Within PET-OMAD-S (machine-learned potential), tetragonal SnAg2BeTe4 (I-42m, #121) (+2.25% shear strain between [100] and [001]) is found to have a lowest zone-center optical phonon frequency (negative if imaginary) of 40.83 cm⁻¹.
tetragonal AgBO2 (silver metaborate) (I-42d, #122) was studied in DFT (PBEsol), where its lowest zone-center optical phonon frequency (negative if imaginary) equals 106.3 cm⁻¹, its average κL at 300 K equals 7.666 W m⁻¹ K⁻¹, its lattice thermal conductivity perpendicular to the c axis at 300 K equals 7.632 W m⁻¹ K⁻¹, its c-axis lattice thermal conductivity at 300 K equals 7.733 W m⁻¹ K⁻¹, its mean phonon thermal conductivity κph at 300 K, excluding phonon-isotope scattering equals 7.749 W m⁻¹ K⁻¹ and its one-third of the trace of the high-frequency dielectric tensor equals 4.832.
monoclinic In4AuPd2 (C2/m, #12) was studied in MACE-MPA-0 (machine-learned potential), where its lowest zone-center optical phonon frequency (negative if imaginary) equals 52.15 cm⁻¹.
Within rVV10, monoclinic Ge3S5Se (Cm, #8) is found to have a lowest zone-center optical phonon frequency (negative if imaginary) of 61.06 cm⁻¹.